First-principles data

crystal; symmetry; case; theory; result
c-silicon; -; pair made of an Au substitutional and a Ga substitutional (Au_Si–Ga_Si); HSE06; "transition level above valence band (+1/0) 0.20 eV; transition level below conduction band (+1/0) 0.94 eV; transition level above valence band (0/-1) 0.68 eV; transition level below conduction band (0/-1) 0.47 eV; transition level above valence band (-1/-2) 1.09 eV; transition level below conduction band (-1/-2) 0.05 eV"
GeAsSe; Pnna; F on Se's site; HSE06; "transition level above valence band (+1/0) 1.29 eV; transition level below conduction band (+1/0) 1.03 eV; transition level above valence band (0/-1) 1.38 eV; transition level below conduction band (0/-1) 0.94 eV"